Simulation summary

RbCrVCl6 (P312) | GGA-PBEsol | conventional cell volume (Z = 1): 244.6 Å³
Cu2AlGeTe4 (I-42m) | r²SCAN+rVV10 | volume of the unit cell: 445.6 Å³ | number of formula units Z: 2
CuAgGaBO4 (I-4) | HISS | conventional cell volume: 165.7 Å³ | number of formula units Z: 2
Th3N4 (I-43d) | r²SCAN | unit cell volume: 446.0 Å³ | number of formula units Z: 4 | volume per atom: 15.93 Å³
TiSn3O8 (C222) | PET-OMat-S (machine-learned potential) | cell volume: 327.4 Å³ | number of formula units Z: 2 | volume per atom: 13.64 Å³
MnPdGe (P-62m) | LDA | unit-cell volume: 123.6 Å³ | number of formula units Z: 3
Ga2SbBi (P-4m2) | MS0 | unit cell volume (4 atoms): 121.7 Å³
CaMg5AlIn (C2/c) | rMS-RPBEl | unit-cell volume: 782.4 Å³ | number of atoms in the cell: 32 | volume per atom: 24.45 Å³